Computed values

r2SCAN+rVV10 run on cesium copper zinc chloride (CsCuZn2Cl6) (#15) finished: first-neighbor distance r(Cu–Cl) = 2.17 Å, first-neighbor distance r(Zn–Cl) = 2.20 Å, first-neighbor distance r(Cs–Cl) = 3.50 Å
DFT-r2SCAN run on copper indium titanium sulfide (CuInTiS3) (#11) finished: band-gap shift per unit pressure = -76.4 meV/GPa, calculated band gap volume deformation potential = 2.69 eV, calculated logarithmic volume derivative of the minimum direct bandgap = 2.12 eV, modulus of hydrostatic compression = 35.2 GPa
DFT-r2SCAN run on Sc-Ru-Al compound Sc4Ru3Al (#166), (01-12) surface, terminated by 2 Sc, with 2 Ru beneath and, on the other side, RuAl-terminated, with 2 Sc beneath finished: mean surface energy γ = 2.07 J m⁻², average isotropic surface stress (positive = tensile) = 2.0 N/m
SevenNet-0 (machine-learned potential) run on Cu2SiSe4 (#121) (remark: without LO-TO splitting) finished: highest-frequency Γ mode without LO–TO splitting = 360 1/cm